DFT results

Crystal & Theory & Remark & Young's modulus [GPa] & Mean coordination number & Average bond length d$_{avg}$ [Å] & E$_{form}$ [eV/atom] & Hydrostatic pressure P [GPa] \\
\hline
amorphous B70H21N9 at 2.498 g/cm³ & r2SCAN+rVV10 & a learned potential made the glass & 364.321 & 5.640 & 1.721 & 0.055 & 21.032 \\